DFT results

optB88-vdW run on Rb3LaI6 (space group C2/m) finished: conventional cell volume (Z = 2) = 1037 Å³
r2SCAN+rVV10 run on La₁₆OsPd₁₅Sb₃₂ (space group I4̄2m, tetragonal) finished: conventional cell volume = 3272 Å³, number of formula units Z = 2